{"compound": "ThOHCl", "space_group": "R3̄m, #166", "method": "r²SCAN+D4", "softest optical mode frequency at q = 0 (negative if unstable) [cm-1]": 65.55, "average electronic part of the relative permittivity": 4.198, "static refractive index n(0) averaged over directions": 2.049, "linear birefringence (e-ray index minus o-ray index)": -0.243}
{"compound": "Sn₅Pt₅Nb₄", "space_group": "I4̄, #82", "method": "DFT-r2SCAN", "single-crystal elastic constant C11 [GPa]": 214, "single-crystal elastic constant C12 [GPa]": 110, "single-crystal elastic constant C13 [GPa]": 121, "single-crystal elastic constant C33 [GPa]": 215, "single-crystal elastic constant C44 [GPa]": 70.7, "single-crystal elastic constant C66 [GPa]": 58.7}
{"compound": "MoTi₃CN", "space_group": "Imm2, #44", "method": "DFT (LDA)", "remark": "doubtful: it includes the strain energy of another functional's geometry", "ΔE_f [eV per atom]": -0.97}
{"compound": "Hf2MnCo6", "space_group": "Fmmm", "method": "DFT-r2SCAN", "volume [Å³/atom]": 13.2}